{"formula": "LaCo₂SbAs", "sg": "Fmm2", "xc": "r²SCAN", "conventional cell volume (20 atoms) [Å³]": 376.3}
{"formula": "NaYMgWO6", "sg": "P21", "xc": "r²SCAN", "conventional cell volume (Z = 2) [Å³]": 228.2, "volume per atom [Å³]": 11.41}
{"formula": "RbGeSbI₆", "sg": "P312", "xc": "GGA-PBEsol", "conventional cell volume (Z = 1) [Å³]": 408.0, "volume per atom [Å³]": 45.33}
{"formula": "RuAu₃P₃", "sg": "Pmn2₁", "xc": "r2SCAN+rVV10", "conventional cell volume (Z = 2) [Å³]": 229.0, "volume per atom [Å³]": 16.36}
{"formula": "Hf₂MoNb₂N₅", "sg": "I4mm", "xc": "PET-OMAD-S (machine-learned potential)", "conventional cell volume (Z = 2) [Å³]": 215.5}
{"formula": "W₂Ti₂S₃Te₅", "sg": "P3m1", "xc": "rVV10", "conventional cell volume [Å³]": 288.0, "number of formula units Z": 1}
{"formula": "Cu₃SbTe₄", "sg": "P4̄3m", "xc": "GGA-PBEsol", "conventional cell volume [Å³]": 217.3, "number of formula units Z": 1}
{"formula": "Yb₂VO₄", "sg": "Pbca", "xc": "r2SCAN+U", "conventional cell volume (28 atoms) [Å³]": 347.2}
{"formula": "Mg3HgO4", "sg": "P-6m2", "xc": "r²SCAN", "conventional cell volume [Å³]": 103.7, "number of formula units Z": 1}
{"formula": "TlFeS₂", "sg": "C2/m", "xc": "r2SCAN+rVV10", "conventional cell volume (Z = 4) [Å³]": 374.4}
{"formula": "rhombohedral LaCuO₃", "xc": "r2SCAN+U", "conventional cell volume (hexagonal axes) [Å³]": 346.2, "number of formula units Z": 6}
{"formula": "Al₂GaTe₃", "sg": "C2/m", "xc": "r²SCAN", "conventional cell volume [Å³]": 608.6, "number of formula units Z": 4, "volume per atom [Å³]": 25.36}
{"formula": "In₂Al₃AsBi₄", "sg": "R3m", "xc": "r2SCAN+SOC", "conventional cell volume (hexagonal axes) [Å³]": 982.4, "number of formula units Z": 3, "volume per atom [Å³]": 32.75}
{"formula": "TiRuIr2O8", "sg": "Imm2", "xc": "MACE-MPA-0 (machine-learned potential)", "conventional cell volume (Z = 2) [Å³]": 263.7}
{"formula": "chalcopyrite silver indium ditelluride", "xc": "B3LYP", "conventional cell volume (Z = 4) [Å³]": 579.7}
{"formula": "Sb₄Te₄Se₃S", "sg": "P1", "xc": "GGA-PBEsol", "conventional cell volume [Å³]": 346.6, "number of atoms in the cell": 12, "volume per atom [Å³]": 28.88}